{"formula": "MgInAlS4", "sg": "I-4", "case": "holes", "xc": "HSE06 + spin-orbit coupling", "thermoelectric power (TEP) at 600 K with doping of 1e+18 per cubic centimetre [uV/K]": 808, "thermoelectric power (TEP) at 600 K with doping of 1e+19 per cubic centimetre [uV/K]": 609, "thermoelectric power (TEP) at 600 K with doping of 1e+20 per cubic centimetre [uV/K]": 411, "thermoelectric power (TEP) at 600 K with doping of 1e+21 per cubic centimetre [uV/K]": 215}